Simulation summary

crystal & space group & case & method & remark & result \\
\hline
Sb$_{4}$O$_{5}$F$_{2}$ & P2$_{1}$/c & - & r²SCAN & - & r2SCAN gap without the coupling 3.25 eV \\
ZrTeS2 & P21/m & - & r2SCAN+rVV10 & - & mean on site force constant (Zr) 192 N/m; mean on site force constant (Te) 102 N/m; mean on site force constant (S) 129 N/m \\
Ti$_{4}$VIr$_{3}$ & Pmmm & - & r²SCAN & - & field gradient Vzz (V) -5.08 ×10²¹ V/m²; field gradient's asymmetry (V) 0.01; quadrupole coupling size (V) 6.39 MHz; highest NQR line (V) 1.37 MHz \\
LiCr$_{4}$N$_{5}$ & C2/m & (101) face & r²SCAN & - & surface energy 1.22 J/m2 \\
Ba2TbSbO6 & Fm-3m & - & r²SCAN & - & bulk over shear modulus 1.69; longitudinal sound speed 6.03 km/s; transverse sound speed 3.46 km/s; mean sound speed 3.85 km/s; Debye temperature 463 K; minimum lattice thermal conductivity 1.2 W/(m K) \\
R-3m PtCoO2(01-12) on Fm-3m BaSe(100) & - & - & r2SCAN+rVV10 with HSE06 band edges & this method failed a lab check: a barrier's change between two metals on one substrate & electron barrier 1.37 eV; hole barrier 1.30 eV \\
La2ScZn & Imm2 & - & r²SCAN & - & states at the Fermi level 1.05 per eV per atom \\
Er3Si5 on Si(001), with segregated C & - & - & r²SCAN & - & interface energy 1.04 J/m² \\